First-principles data

r²SCAN+U on a learned potential's paths gives O migration by the vacancy mechanism in YNiO3 [Pnma] (path: the easiest that leads in all three directions) a migration barrier in all three directions of 1.01 eV.
r²SCAN on a learned potential's paths predicts that migration of the O vacancy in rhombohedral Pm3SmO6 [R-3] (ion charge: -2, path: the easiest that leads in all three directions) has a migration barrier in all three directions of 1.04 eV.